Calculated properties

Hf₂NbZn₂ (C2/m) by r2SCAN -> Re(ε) at 633 nm -1.2, imaginary dielectric function ε2(633 nm) 23
Sc₃Ag₃Sb₄ (I4̄3d) by r2SCAN -> modulus of rigidity 27.6 GPa, Young's modulus 73.8 GPa, Poisson's ratio ν 0.34, crystal density 6.96 g/cm^3, K 77.0 GPa, universal elastic anisotropy index 0.03
ZnMnCrS₄ (Imma), (001) facet, 2 S termination above 2 Mn and, on the other side, Zn termination above Cr₂S₄ by r2SCAN -> surface energy γ̄ (mean of top and bottom surfaces) 0.63 J/m^2, mean direction-averaged surface stress (tensile positive) 0.6 N/m
TaPt (Pmma) by BEEF-vdW -> min. optical phonon freq. at Γ (imag. as negative) 60.07 cm^-1
Ba2SrSn2As4 (C2/m) by r²SCAN+rVV10 -> absorption cross section per unit volume of a small sphere in water from 400 to 700 nm 12 μm²/μm³, absorption cross section per unit volume of a small sphere in water from 700 to 1350 nm 6.4 μm²/μm³
Ca₄PoSe₃ (R3̄m) by r2SCAN -> magnetic moment per atom 0.0 μB/atom
orthorhombic GeS2 (Fdd2) by r2SCAN -> NLO coefficient d_powder 10.3 pm/V, max. d_SHG (all polarizations parallel) 17.5 pm/V, nonlinear optical Miller delta δM 0.182 pm/V
strontium metavanadate (SrV₂O₆) (Pnma) by r2SCAN -> average partial charge on strontium by Bader partitioning 1.69 e, average partial charge on vanadium by Bader partitioning 2.29 e, average partial charge on oxygen by Bader partitioning -1.05 e
MgHfNi₂Bi₂ (I4̄2d) by r2SCAN -> K 99.0 GPa
Cs₃Er₂PuS₆ (C2/m) by r²SCAN+rVV10 shifted to the HSE06 gap (remark: 4f levels left out) -> calculated energy difference ΔE (absorption onset minus band gap) 0.45 eV, lowest photon energy with direct absorption coefficient α_dir ≥ 10 μm⁻¹ 4.40 eV, absorption coefficient at 589 nm from direct transitions 0.00 per μm, photovoltaic efficiency limit of a 0.5 μm film from direct optical transitions 6.0 %
CaLa2Te3 (P-3m1) by HSE03 (remark: without LO-TO splitting) -> highest-frequency Γ mode without LO–TO splitting 166 cm^-1
Hf₈C₂N₃ (C2/m) by r2SCAN -> absorption cross section per unit volume of a small sphere in water from 400 to 700 nm 17 μm²/μm³, absorption cross section per unit volume of a small sphere in water from 700 to 1350 nm 6.5 μm²/μm³
P42/nmc ZrO2(100) on I-42d CuGaS2(110) by r²SCAN+rVV10 with HSE06 band edges -> VBO (film − the substrate) -2.85 eV, CBO (film − the substrate) 0.664 eV
K₂IrO₄ (C2/m) by r2SCAN -> Ir–O nearest-neighbor distance 1.82 Å, K–O nearest-neighbor distance 2.68 Å
barium zirconium selenide (BaZrSe₃) (Pnma) by r²SCAN+rVV10 -> E_hull 27 meV/atom, crystal binding energy relative to isolated atoms 5.20 eV/atom, crystal density 5.50 g/cm^3
In₃VO₆ (Ia3̄) by HSE06 -> mean atomic volume 12 A^3/atom